Simulation summary

BS<sub>3</sub>Tl<sub>3</sub> (space group P2<sub>1</sub>/m); GW (G₀W₀@r2SCAN); calculated electronic band gap 2.22 eV
Al<sub>2</sub>NbO<sub>5</sub> (space group P-1); r2SCAN; mass density 4.35 g cm⁻³; energy relative to the most stable decomposition products 42 meV per atom; cohesive energy per atom 6.55 eV atom⁻¹
InWZr<sub>2</sub> (space group P4/mmm); r2SCAN; absorption cross section per unit volume of a small sphere in water from 400 to 700 nm 8.8 μm²/μm³; absorption cross section per unit volume of a small sphere in water from 700 to 1350 nm 4.6 μm²/μm³
Ba<sub>6</sub>OSb<sub>3</sub> (space group Cmc2<sub>1</sub>), recoil-free γ-ray resonance absorption by antimony-121; r2SCAN+rVV10; average Mössbauer isomer shift (IS) referenced to InSb 1.05 mm/s
BeCdGe<sub>2</sub>P<sub>4</sub> (space group I-4), phosphorus vacancy (V<sub>P</sub>); r2SCAN with HSE06 band edges (remark: further charges may be stable); no. of unpaired electrons for defect charge 0 1; no. of unpaired electrons for defect charge -1 0.00
In3GaP4 (space group P-43m), P vacancy; HSE06 (remark: further charges may be stable); (1+/3+) level relative to the valence band maximum 0.21 eV; (1+/3+) level's depth below the conduction band minimum 1.36 eV; (1−/1+) level relative to the valence band maximum 1.17 eV; (1−/1+) level's depth below the conduction band minimum 0.40 eV
Na2AlGaTe4 (space group I-42m); WC; calculated lowest direct bandgap 0.634 eV
BHNa<sub>2</sub>O<sub>3</sub> (space group Pnma), at 300 K; r2SCAN; force from third-order IFCs as % of that from second-order IFCs at classical thermal displacements 15
Na<sub>3</sub>NpRh<sub>2</sub>S<sub>6</sub> (space group C2/m); r2SCAN; Np spin moment magnitude (with SOC) 3.16 Bohr magnetons
Al<sub>3</sub>Ga<sub>5</sub>Se<sub>7</sub>Te (space group P3m1), -0.75% biaxial strain in the (0001) plane; HSE06+D3(BJ) (remark: without LO-TO splitting); top zone-centre optical mode 476 cm-1
Sc<sub>x</sub>La<sub>1−x</sub>Pd<sub>3</sub> (x = 0.75) (space group Pm-3m), chemically disordered alloy; r2SCAN; volume 16.4 Å3/atom
Ga<sub>3</sub>Sb<sub>4</sub>Zn (space group I-42m); r2SCAN+rVV10; ρ × λ (worst axis) 27.5 ×10⁻¹⁶ Ω m²
wurtzite AlN (space group P63mc), O on N's site next to Y on Al's site; PBE0; association energy for (O<sub>N</sub>-Y<sub>Al</sub>)<sup>1+</sup> from O<sub>N</sub><sup>1+</sup> + Y<sub>Al</sub><sup>0</sup> (energy cost of separating the pair) 0.56 eV; association energy for (O<sub>N</sub>-Y<sub>Al</sub>)<sup>1-</sup> from O<sub>N</sub><sup>1-</sup> + Y<sub>Al</sub><sup>0</sup> (energy cost of separating the pair) 0.83 eV
CuRuSn<sub>4</sub> (space group I4/mcm); r2SCAN; stiffness matrix element C<sub>11</sub> 182 GPa; stiffness matrix element C<sub>12</sub> 43.4 GPa; stiffness matrix element C<sub>13</sub> 67.2 GPa; stiffness matrix element C<sub>33</sub> 202 GPa; stiffness matrix element C<sub>44</sub> 22.6 GPa; stiffness matrix element C<sub>66</sub> 57.0 GPa
Al<sub>2</sub>Rh<sub>3</sub>Ta (space group P4/mmm); r2SCAN; energy of the highest-frequency phonon mode 50 meV
RuV<sub>3</sub> (space group Pm-3n); PET-MAD-S 1.6 (machine-learned potential); volume 13.4 Å3/atom